Calculated properties

tetragonal Na2HgO2(001)/orthorhombic MgGeN2(010) interface by r2SCAN+rVV10 → work of separation 0.57 J/m2, shortest interatomic distance across the interface 2.06 Å, interface dipole Δ -1.85 eV